r2SCAN+rVV10 shifted to the HSE06 gap gives As1 Ba2 In1 O1 [P2_1/m] a refractive index at long wavelengths of 2.96, an electronic permittivity of 8.74, a refractive index at 589 nm of 3.22, a birefringence at long wavelengths of 0.428, a birefringence at 589 nm of 0.851 and an onset of direct absorption at 1 per μm of 1.22 eV.
r2SCAN+rVV10 shifted to the HSE06 gap gives Pa1 Pu3 Rb3 Se8 [R-3m] a refractive index at long wavelengths of 2.25, an electronic permittivity of 5.06, a refractive index at 589 nm of 2.55, a birefringence at long wavelengths of 0.296, a birefringence at 589 nm of 0.613 and an onset of direct absorption at 1 per μm of 1.90 eV.
r2SCAN+rVV10 shifted to the HSE06 gap gives C15H17N3 [P-1] a refractive index at long wavelengths of 1.80, an electronic permittivity of 3.24, a refractive index at 589 nm of 1.86, a birefringence at long wavelengths of 0.269, a birefringence at 589 nm of 0.322 and a Abbe number of 17.
r2SCAN shifted to the HSE06 gap gives Ag1 Ga1 O8 Se2 [C2/m] a refractive index at long wavelengths of 1.81, an electronic permittivity of 3.28, a refractive index at 589 nm of 1.84, a birefringence at long wavelengths of 0.055, a birefringence at 589 nm of 0.060 and a Abbe number of 37.